Simulation summary

compound	space group	system	theory	remark	result
CrSmB4	Pbam	(0 1 0) surface plane, 2 B termination above Sm	r²SCAN	-	outer atoms move out from slab middle (B) -0.15 Å
Ba2GeP2	P2_1/c	(0 0 1) surface plane, Ge termination above Ba	r2SCAN+rVV10	-	outer atoms move out from slab middle (Ge) -0.40 Å
Bi2AlIn	I-42d	(1 1 0) surface plane, Bi termination above InAl	r2SCAN+rVV10	-	outer atoms move out from slab middle (Bi) 0.32 Å
C5H10N7NaO2	P-1	(011) surface, ending in 2 H over HO	r2SCAN+rVV10	-	outer atoms move out from slab middle (H) 0.04 Å
BiSbTe3	P2_1/m	(1 0 -1) surface plane, Te termination above Te and Sb	r2SCAN+rVV10	-	outer atoms move out from slab middle (Te) 0.01 Å
Ga6Co5	Immm	(1 0 1) surface plane, a half-occupied layer of Co termination above 2 Ga	r²SCAN	-	outer atoms move out from slab middle (Co) -0.12 Å
Ga2SrSb2O7	R32	(0001) surface plane, a half-occupied layer of Sr termination above 3 O	r²SCAN	-	outer atoms move out from slab middle (Sr) -0.62 Å
Ga2In2IrCa	Pmma	(1 0 1) surface plane, a half-occupied layer of Ga termination above Ca	r²SCAN	-	outer atoms move out from slab middle (Ga) -0.17 Å
LuCuIn	P-62m	(10-10) surface, ending in half a plane of LuCuIn over In	r²SCAN	-	outer atoms move out from slab middle (Cu) -0.18 Å; outer atoms move out from slab middle (Lu) -0.29 Å; outer atoms move out from slab middle (In) 0.16 Å
MnCu2AgSe4	I-42m	(1 1 0) surface plane, a half-occupied layer of Cu termination above Se	r²SCAN	-	outer atoms move out from slab middle (Cu) -1.82 Å
B2 CdSc	Pm-3m	(1 1 0) surface plane, CdSc termination above CdSc	r²SCAN	-	outer atoms move out from slab middle (Cd) -0.01 Å; outer atoms move out from slab middle (Sc) -0.03 Å
SnLa3	Pm-3m	(1 1 1) surface plane, SnLa3 termination above SnLa3	r²SCAN	-	outer atoms move out from slab middle (Sn) -0.10 Å; outer atoms move out from slab middle (La) 0.01 Å
D022 Al3Hf	-	(1 0 1) surface plane, a half-occupied layer of Al termination above Al and Hf	r²SCAN	-	outer atoms move out from slab middle (Al) -0.19 Å
NaNdO2	I41/amd	(001) surface, ending in O over NaNd	r²SCAN	-	outer atoms move out from slab middle (O) -0.24 Å
Sn2Au3Sb2	C2/m	(0 0 1) surface plane, Sb termination above Au	r2SCAN+rVV10	-	outer atoms move out from slab middle (Sb) -0.61 Å
YRbO2	R-3m	(0001) surface plane, a half-occupied layer of Rb termination above O	r²SCAN	The ionisation energy lies outside the usual range, so it may be wrong	outer atoms move out from slab middle (Rb) -0.30 Å
IrCs2Cl6	Fm-3m	(1 1 0) surface plane, 2 Cl termination above Cs2IrCl2	r2SCAN+rVV10	-	outer atoms move out from slab middle (Cl) -0.05 Å
TiRh4In3	I4/mmm	(101) surface, ending in half a plane of In over Rh	r²SCAN	-	outer atoms move out from slab middle (In) 0.03 Å
wurtzite ZnTe	P63mc	(10-10) surface, ending in ZnTe over ZnTe	r2SCAN+rVV10	-	outer atoms move out from slab middle (Zn) -0.63 Å; outer atoms move out from slab middle (Te) 0.21 Å
AuSeO3	P-1	(001) surface, ending in half a plane of Au over O	r2SCAN+rVV10	-	outer atoms move out from slab middle (Au) -0.27 Å
Zn2AgCu	P4/mmm	(1 0 2) surface plane, Zn termination above CuAg	r²SCAN	-	outer atoms move out from slab middle (Zn) 0.07 Å
Sn3Ca9N2	P-3m1	(10-10) surface plane, a half-occupied layer of CaSn termination above 2 Ca	r²SCAN	-	outer atoms move out from slab middle (Ca) -0.28 Å; outer atoms move out from slab middle (Sn) -0.18 Å
SnNi6Y12	Im-3	(1 0 0) surface plane, Ni termination above 4 Y and Y4Ni4Sn	r²SCAN	-	outer atoms move out from slab middle (Ni) -1.15 Å
CsCuUSe3	Cmcm	(001) surface, ending in half a plane of CsCuSe over Se	r2SCAN+rVV10	-	outer atoms move out from slab middle (Cu) -0.39 Å; outer atoms move out from slab middle (Cs) -0.28 Å; outer atoms move out from slab middle (Se) 0.04 Å